Simulation summary

| Crystal | Symmetry | Method | Result |
|---|---|---|---|
| BaOsRuO6 | P312, trigonal | TASK | average DOS within approximately ±0.2 eV of the Fermi level 0.498 states/eV per atom; largest on-site spin moment 0.022 μB |
| TlNiNpS3 | P21/m, monoclinic | r²SCAN | mean atoms-in-molecules (AIM) basin volume for Tl 30.5 Å^3; mean atoms-in-molecules (AIM) basin volume for Ni 12.4 Å^3; mean atoms-in-molecules (AIM) basin volume for Np 19.7 Å^3; mean atoms-in-molecules (AIM) basin volume for S 27.8 Å^3 |
| Hf3MnFe8 | R3m, rhombohedral | r²SCAN | Hf 5d electron count per atom (filled states) 3.2; normalized first moment of the occupied Hf 5d projected density of states about EF -2.34 eV; Mn 3d electron count per atom (filled states) 5.6; normalized first moment of the occupied Mn 3d projected density of states about EF -2.22 eV; Fe 3d electron count per atom (filled states) 6.8; normalized first moment of the occupied Fe 3d projected density of states about EF -2.35 eV |
| AgHg2AlS4 | I-42m, tetragonal | r²SCAN | specific isochoric heat capacity cv at T = 298 K 0.274 J/g·K |